DFT results

According to PBEsol+DMFT, La2IrRu2Ni (C2/m) has an electronic specific heat coefficient of 15.996 mJ/(mol K²).